First-principles data

When Co4Fe8V3O18(PO4)3 in C2, No. 5 (transition: Néel) is calculated with HSE06 fit to orders, Monte Carlo, the Néel temperature from HSE06 energy mapping is 250 K.